Simulation summary

Task: estimate the PBEsol+DMFT result for tetragonal Ge4Nb4TaTi (space group P4/m) (under biaxial strain of +2.25% in the (110) plane).
Answer: electronic specific-heat coefficient γ 15.30 mJ/(mol K²)

Q: What does r2SCAN meta-GGA give for cubic GePd3 (space group Pm-3m)?
A: The energy above hull (E_hull) is 90 meV per atom, the atomisation energy per atom is 4.39 eV per atom, the D(EF) is 0.25 per eV per atom, the bare electronic specific heat coefficient γ is 2.32 mJ/(mol K²) and the ρ_calc is 11.01 g/cc.

Task: estimate the r2SCAN+U result for SrFeAlO4 (space group I-4).
Answer: CV,m at 50 K 28.0 J/(mol K), CV,m at 100 K 60.9 J/(mol K), CV,m at 200 K 104.3 J/(mol K), CV,m at 298 K 130.2 J/(mol K), CV,m at 600 K 159.6 J/(mol K) and CV,m at 1000 K 168.7 J/(mol K)

Task: estimate the r2SCAN+rVV10 result for non-crystalline La0.8Zr0.13Hf0.07O1.6 (remark: a learned potential made the glass).
Answer: lattice vibrational entropy at room temperature 3.08 k_B per atom and ZPVE 51.2 meV per atom

Q: What does r2SCAN meta-GGA give for tetragonal Co9Ta2V (space group P4/mmm)?
A: The energy above hull (E_hull) is 33 meV per atom, the atomisation energy per atom is 5.33 eV per atom, the D(EF) is 0.56 per eV per atom, the bare electronic specific heat coefficient γ is 15.7 mJ/(mol K²), the ρ_calc is 11.32 g/cc and the ΔHf (incl. SOC) is -0.070 eV per atom.

Task: estimate the PBEsol+DMFT result for cubic AgRhSnTi (space group F-43m).
Answer: electronic specific-heat coefficient γ 3.400 mJ/(mol K²)

Task: estimate the r2SCAN meta-GGA result for orthorhombic Hf3Sc (space group Imm2).
Answer: energy above hull (E_hull) 10 meV per atom, atomisation energy per atom 5.77 eV per atom, D(EF) 0.63 per eV per atom, bare electronic specific heat coefficient γ 5.92 mJ/(mol K²), ρ_calc 10.63 g/cc and ΔHf (incl. SOC) 0.002 eV per atom

Task: estimate the PET-MAD, harmonic, on a structure that the potential relaxed and DFT didn't result for triclinic Mo2O5Si (space group P-1).
Answer: ω_upper/ω_lower of the lowest phonon gap (MLIP, 1 if none) 1.11, ZPE (MLIP) 79.3 meV per atom and vibrational contribution to the entropy at T = 298 K (ML potential) 120.8 J/(mol K)

Task: estimate the r2SCAN+rVV10 result for La6Si2Te3S (space group C2/m).
Answer: energy above hull (E_hull) 19 meV per atom, atomisation energy per atom 5.45 eV per atom, D(EF) 0.39 per eV per atom, bare electronic specific heat coefficient γ 11.0 mJ/(mol K²), ρ_calc 5.77 g/cc and ΔHf (incl. SOC) -1.647 eV per atom

Q: What does r2SCAN meta-GGA give for RbK(NO3)2 (space group C2/c)?
A: The CV,m at 50 K is 76 J/(mol K), the CV,m at 100 K is 122 J/(mol K), the CV,m at 200 K is 149 J/(mol K), the CV,m at 298 K is 168 J/(mol K), the CV,m at 600 K is 211 J/(mol K) and the CV,m at 1000 K is 232 J/(mol K).

Q: What does r2SCAN meta-GGA give for BaLaSn3 (space group Cmcm)?
A: The energy above hull (E_hull) is 57 meV per atom, the atomisation energy per atom is 3.89 eV per atom, the D(EF) is 0.46 per eV per atom, the bare electronic specific heat coefficient γ is 5.45 mJ/(mol K²), the ρ_calc is 6.04 g/cc and the ΔHf (incl. SOC) is -0.743 eV per atom.

Task: estimate the r2SCAN meta-GGA result for bertrandite (Be4H2O9Si2).
Answer: CV,m at 50 K 12 J/(mol K), CV,m at 100 K 54 J/(mol K), CV,m at 200 K 148 J/(mol K), CV,m at 298 K 223 J/(mol K), CV,m at 600 K 337 J/(mol K) and CV,m at 1000 K 381 J/(mol K)

Q: What does r2SCAN, harmonic, at constant volume give for rhombohedral C3CaGa (space group R-3m)?
A: The CV(298 K) from r2SCAN harmonic phonons is 75.0 J/(mol K).

Task: estimate the r2SCAN meta-GGA result for tetragonal CaFr2H4 (space group I4/mmm).
Answer: entropy of lattice vibrations at 50 K 49.0 J/(mol K), entropy of lattice vibrations at 100 K 90.3 J/(mol K), entropy of lattice vibrations at 200 K 146.3 J/(mol K), entropy of lattice vibrations at 298 K 189.7 J/(mol K), entropy of lattice vibrations at 600 K 287.0 J/(mol K) and entropy of lattice vibrations at 1000 K 368.9 J/(mol K)

Q: What does r2SCAN meta-GGA give for tetragonal AsGaRu2 (space group P4/mmm)?
A: The energy above hull (E_hull) is 98 meV per atom, the atomisation energy per atom is 4.81 eV per atom, the D(EF) is 0.23 per eV per atom, the bare electronic specific heat coefficient γ is 2.20 mJ/(mol K²) and the ρ_calc is 10.5 g/cc.

Q: What does PBEsol+DMFT give for NiRhPdGa (space group F-43m)?
A: The electronic specific-heat coefficient γ is 33.088 mJ/(mol K²).